Compound; Symmetry; Functional; Smallest direct quasiparticle gap from G0W0 on top of r2SCAN [eV]; Offset of the smallest direct gap above the band gap in G0W0 starting from r2SCAN [eV]
BeSiS3; #53; G₀W₀@r²SCAN; 4.72; 0.77